[HSE06] 2H-MoS2 (P63/mmc), C on S's site next to Ti on Mo's site: acceptor level (0/−1) above Ev = 0.27 eV, acceptor level (0/−1) below Ec = 1.17 eV, double acceptor level (−1/−2) above Ev = 0.82 eV, double acceptor level (−1/−2) below Ec = 0.62 eV
[r2SCAN] K2In2RuO6 (No. 12): Ru atomic magnetic moment μ(Ru) = 1.21 μB
[r²SCAN+rVV10] CaO2H2(0001)/GeSb2Te4(0001) interface: separation work = 0.211 J/m², smallest cross-interface atomic separation = 2.56 Å, interface dipole barrier = -0.174 eV
[r2SCAN] CoPd2Al2 (No. 65): cobalt electric field gradient (Vzz) = -0.13 ×10²¹ V/m², EFG asymmetry (Co) = 0.57, abs(CQ) for Co = 1.32 MHz, highest NQR transition frequency for Co = 0.274 MHz, palladium electric field gradient (Vzz) = -1.41 ×10²¹ V/m², EFG asymmetry (Pd) = 0.45
[r2SCAN] CaNi2SiAs (No. 107): abs. cross section per particle volume (small sphere in water, 400–700 nm) = 19 μm²/μm³, abs. cross section per particle volume (small sphere in water, 700–1350 nm) = 9.3 μm²/μm³
[r²SCAN+rVV10] ZrHSeCl (No. 160): Cl 3p orbital occupancy per atom = 5.3, occupied Cl 3p band center relative to the valence band maximum = -4.50 eV
[r2SCAN] PbNi2F6 (No. 162): net magnetization = 0.44 μ_B/atom
[r²SCAN+U] Rb3Mn2Cl2F5 (No. 139): VB1–VB2 splitting in the spin channel of the VBM = 0.00 eV
[r²SCAN+rVV10] Nb3Te4(10-10)/Zr(0001) interface: separation work = 2.05 J/m², smallest cross-interface atomic separation = 2.59 Å, Φ(Nb3Te4) − Φ(Zr) = 0.0157 eV
[r²SCAN+rVV10] ZrGeO4(112)/RbDyO2(0001) interface: separation work = 0.364 J/m², smallest cross-interface atomic separation = 2.91 Å, interface dipole barrier = 2.40 eV
[r²SCAN with spin–orbit coupling] CaAl2Ge2 (No. 164) (remark: The undoped crystal's own electrons and holes change the coefficient by 10 μV/K or more up to 10²⁰ per cm³ at 300 K, up to 10²⁰ at 600 K and up to 10²⁰ at 900 K, and the second set's often at heavier doping and lower temperature too. Those values, of which some even have their sign reversed, hang on the overlap, and on giving electrons and holes the same relaxation time. r2SCAN can close a real gap. HSE06 gives these bands no gap): intrinsic σ/τ along the a axis at 300 K = 21 ×10¹⁸ per Ω m s, intrinsic σ/τ along the a axis at 600 K = 27 ×10¹⁸ per Ω m s, intrinsic σ/τ along the a axis at 900 K = 36 ×10¹⁸ per Ω m s, intrinsic σ/τ along c at 300 K = 7.6 ×10¹⁸ per Ω m s, intrinsic σ/τ along c at 600 K = 11 ×10¹⁸ per Ω m s, intrinsic σ/τ along c at 900 K = 15 ×10¹⁸ per Ω m s
[r2SCAN] Au8Zn3Ga2 (No. 65): worst-axis ρ0λ = 12.4 ×10⁻¹⁶ Ω m²